First-principles data

PET-MAD-S 1.6 (machine-learned potential) run on tetragonal In2S2Te (space group I4_1md, No. 109) finished: cell volume per atom = 31.8 A^3/atom
r2SCAN+U run on orthorhombic Mg2FeO4 (space group Cmmm, No. 65) finished: electron DOS mass mde = 2.7 mₑ, conduction-band effective DOS at 300 K = 1.1e+20 cm⁻³, energy offset of the next same-spin conduction band = 0.29 eV, hole effective mass = 2.8 mₑ, mh* (DOS) = 7.1 mₑ, effective density of states at the valence band edge at 300 K = 4.8e+20 cm⁻³
r²SCAN run on MnPd12Bi3 (space group P4/mmm) finished: cell volume per atom = 16.6 A^3/atom
r2SCAN+D3(BJ)-ATM run on Ca2HgO3 (space group R-3m) finished: CBM effective mass = 0.78 mₑ
HSE06 run on amorphous O0.6Ga0.4, F_O center, mean over sites (remark: this method missed its lab check; a learned potential made the glass; only 3 of 6 sites gave a value) finished: ε_vert(-1→0) − E_VBM = 1.55 eV, vertical (Franck–Condon) -1 → 0 transition level below the CBM = 2.24 eV
r²SCAN run on tetragonal TaWIr2 (space group P4/mmm, No. 123) finished: C_abs/V of a small sphere in water (400–700 nm) = 9.1 μm²/μm³, C_abs/V of a small sphere in water (700–1350 nm) = 6.8 μm²/μm³
an independent-particle absorption spectrum (r2SCAN, shifted to G0W0's gap) run on orthorhombic Mg6NbO8 (space group Cmmm, No. 65) finished: theoretical offset of the absorption edge above Eg = 2.47 eV, double refraction for 589 nm light = 0.275, refractive index n (λ = 589 nm) = 1.90
r²SCAN run on monoclinic YPd3Ge2 (space group C2/m, No. 12) finished: (ρλ)_max (worst transport axis) = 27.0 ×10⁻¹⁶ Ω m²
r2SCAN + spin-orbit coupling run on tetragonal CuAlOSe (space group P4/nmm, No. 129) (remark: The undoped crystal's own electrons and holes change the coefficient by 10 μV/K or more up to 10²¹ per cm³ at 300 K, up to 10²¹ at 600 K and up to 10²¹ at 900 K, and the second set's often at heavier doping and lower temperature too. Those values hang on the overlap, and on giving electrons and holes the same relaxation time. r2SCAN can close a real gap. HSE06 gives these bands no gap) finished: intrinsic S at T = 600 K (DOS scattering model) = -20 uV/K, intrinsic S at T = 900 K (DOS scattering model) = -31 uV/K
optB88-vdW run on forsterite (Mg2SiO4) (space group Pnma) finished: C33 = 316 GPa, C44 = 78.2 GPa, C66 = 65.0 GPa
r²SCAN run on Y3Zr3NbN8 (space group R-3m) finished: average imaginary part of the interband relative permittivity (800–2500 nm) = 3.6
r2SCAN+rVV10 run on trigonal PbSn2Se3 (space group P-3m1, No. 164) finished: average QTAIM atomic volume of Pb = 25.7 Å3, average QTAIM atomic volume of Sn = 23.6 Å3, average QTAIM atomic volume of Se = 30.7 Å3
r²SCAN run on tetragonal Ta2BeSi2 (space group P4/mbm, No. 127) finished: cell volume per atom = 14.3 A^3/atom
r²SCAN run on Tl3ReClF6 (space group P4/mbm) finished: effective density of states at the valence band edge at 300 K = 2.1e+21 cm⁻³, VB1–VB2 splitting in the spin channel of the VBM = 0.00 eV, absolute energy difference between the majority- and minority-spin VBMs = 1.22 eV
r2SCAN+U run on rhombohedral RaNi4O8 (space group R-3m, No. 166) finished: radium electric field gradient (Vzz) = -86.4 ×10²¹ V/m², η of the EFG at Ra = 0.00
r2SCAN+U run on monoclinic LiCeI3 (space group P2_1/m, No. 11) finished: shortest Li–I distance = 2.77 Å, shortest Ce–I distance = 3.21 Å
GLLB-SC run on MgCdZn4Se6 (space group P3m1), -2.25% uniaxial strain along [1-100] finished: hole effective mass (harmonic mean over directions) = 0.450 mₑ
r²SCAN run on monoclinic SrRuF6 (space group C2, No. 5) finished: maximum integrated spin magnetization within an atomic sphere = 1.16 μ_B
r²SCAN run on trigonal RaMgPH (space group P3m1, No. 156), +0.5% biaxial strain in the (0001) plane finished: static dielectric constant κ = 14.3
r²SCAN run on hexagonal MgMn6Si6 (space group P6/mmm, No. 191) finished: shortest Mn–Si distance = 2.42 Å, dNN(Si–Si) = 2.45 Å, shortest Mg–Si distance = 2.67 Å
r2SCAN+D4 run on rhombohedral NaZnTeH (space group R-3m, No. 166) (remark: without LO-TO splitting) finished: highest-frequency Γ mode without LO–TO splitting = 1692 1/cm
r2SCAN with HSE06 band edges run on triclinic Ti2O(PO4)2 (space group P-1, No. 2), S_O center, site 2i at 0.13 0.78 0.98 finished: no. of unpaired electrons for defect charge +2 = 0.00, no. of unpaired electrons for defect charge +1 = 1, no. of unpaired electrons for defect charge 0 = 0.00
r²SCAN run on trigonal TlGeAsO6 (space group P312, No. 149) finished: arsenic electric field gradient (Vzz) = 1.68 ×10²¹ V/m², η of the EFG at As = 0.00, As NQCC (absolute value) = 12.6 MHz, highest ν_NQR(As) = 6.32 MHz, oxygen electric field gradient (Vzz) = -12.3 ×10²¹ V/m², η of the EFG at O = 0.45
r²SCAN run on Ba2CuSn3 (space group Fmmm) finished: shortest Cu–Sn distance = 2.56 Å, shortest Ba–Sn distance = 3.69 Å
r2SCAN+D3(BJ)-ATM run on tetragonal SrIr2As2 (space group I4/mmm, No. 139), Sn_As center, 1 in 10 finished: average DOS within approximately ±0.4 eV of the Fermi level = 0.380 states/eV per atom
AM05 run on monoclinic Be2Zn2S3Se (space group Pm, No. 6) finished: cell volume per atom = 17.4 A^3/atom
r²SCAN run on hexagonal Hf2Ti2Al3 (space group P6/mmm, No. 191) finished: formation energy from the elements = -0.46 eV/atom
HSE06 + spin-orbit coupling run on SrTe2 (space group I4/mcm), holes finished: absolute Seebeck coefficient S(T = 900 K) at doping level N = 1e+18 cm⁻³ = 296 uV/K, absolute Seebeck coefficient S(T = 900 K) at doping level N = 1e+19 cm⁻³ = 339 uV/K, absolute Seebeck coefficient S(T = 900 K) at doping level N = 1e+20 cm⁻³ = 164 uV/K
r²SCAN run on AuP (space group Imma), at 300 K finished: median speed of heat-carrying phonons along the lowest-κ direction = 1.2 km/s, median τ of heat-carrying phonons along the direction of lowest κ = 49 ps
r2SCAN with HSE06 band edges run on scandium arsenide deposited on AlGaSb2 (110) (remark: this method failed a lab check: a barrier's change between two contacts on one III–V crystal; this method failed a lab check: a barrier's change between two nitrides or other such compounds on Si or Ge) finished: electron injection barrier = 0.62 eV, hole injection barrier = 0.23 eV
r²SCAN run on hexagonal MgSc2N (space group P6_3/mmc, No. 194), -3% biaxial strain in the (0001) plane finished: (0001) out-of-plane strain = 0.962 %
HSE06 run on HfSnO4 (space group Cmmm), (100) surface, ending in O over HfSnO2, from the bulk band edges finished: surface ionisation energy = 8.66 eV